Calculated properties

We ran r²SCAN on Mn₂IrGa in P4/mmm and found that its V/N is 14.0 Å³ per atom.
We ran rVV10 on C₅FeSe₅ in C2/c and found that its formation energy per atom is 0.92 eV/atom.
We ran HSE06+D3 on B2Br3I3 in Pm (at 6 GPa) and found that its computed bandgap energy is 3.08 eV.
When V₂WMoSi₄ in Pmm2 is calculated with HSE06 (remark: doubtful: it relaxed to a cell whose proportions differ from the given one's by over 8%), the computed bandgap energy is 0.00 eV.
We ran r²SCAN on the (112) AgCu₂PS₄ surface in I4̄2m (2 S termination above S, from the bulk band edges) and found that its surface ionization energy is 5.59 eV.
When ordered Ta₂Ga₀.₅Al₀.₅ in P4/mcc is calculated with r²SCAN, the G is 124 GPa, the E is 307 GPa, the Poisson coefficient is 0.24, the density is 13.4 g/cc, the bulk modulus under hydrostatic loading is 197 GPa and the universal elastic anisotropy (AU) is 0.29.
We ran r2SCAN+rVV10 on C₁₂H₉Br₂O₄P in Pc and found that its carbon 2p occupation number per atom is 2.8, its C 2p-band center vs. VBM (occupied states) is -4.50 eV, its hydrogen 1s occupation number per atom is 0.7, its H 1s-band center vs. VBM (occupied states) is -5.75 eV, its phosphorus 3p occupation number per atom is 1.1 and its P 3p-band center vs. VBM (occupied states) is -7.10 eV.
We ran r2SCAN+rVV10 on Sr₂PtBr₈ in C2/m and found that its density of states effective mass for electrons is 2.1 m_e, its effective density of states in the conduction band at room temperature is 7.7e+19 cm⁻³, its E_CB2 − E_CB1 is 0.53 eV, its hole mass is 1.8 m_e, its density of states effective mass of holes is 3.3 m_e and its effective density of states in the valence band at room temperature is 1.5e+20 cm⁻³.